Computed values

crystal & space group & experimental value & functional & result \\
\hline
C$_2$H$_4$LiO$_5$P & P2$_1$/c, #14 & - & HSE06 & computed min. direct gap 7.03 eV; computed electronic band gap E$_g$ with SOC included 7.03 eV \\
zirconium molybdate & C2/c, #15 & density = 4.771 g/cm³ (monoclinic, powder, X-ray density, X-ray diffraction) & HSE06 & computed min. direct gap 4.53 eV; calculated density 4.74 g/cm3; energy relative to competing phases 38 meV/atom \\
Ni$_2$CrO$_5$B ludwigite & - & - & HSE06 & computed min. direct gap 4.62 eV \\
V$_3$Al$_2$Na$_3$O$_{12}$ & Ia$\bar{3}$d, #230 & - & r²SCAN & computed min. direct gap 3.71 eV \\
BeBa$_2$O$_3$ & P$\bar{1}$, #2 & - & r²SCAN & computed min. direct gap 3.75 eV \\
AlAgLi$_2$F$_6$ & R3, #146 & - & HSE06 & computed min. direct gap 5.46 eV; computed electronic band gap E$_g$ with SOC included 5.30 eV \\
BaBiBSe4 & P21/m & - & HSE06 & computed min. direct gap 1.89 eV; computed electronic band gap E$_g$ with SOC included 1.45 eV; computed spin-orbit-corrected direct band-gap energy 1.58 eV \\
Ga$_2$Ca$_3$As$_4$ & Pnnm, #58 & - & HSE06 & computed min. direct gap 0.84 eV; computed electronic band gap E$_g$ with SOC included 0.77 eV \\